{"formula": "Ru2GeHf", "sg": "P4/mmm, No. 123", "xc": "PBEsol", "density [g cm⁻³]": 12.54, "nearest-neighbor distance averaged over all atoms [Å]": 2.668, "cell length a [Å]": 3.147, "c-axis length [Å]": 6.060, "average Hf-site bond length (8 nearest neighbors) [Å]": 2.744}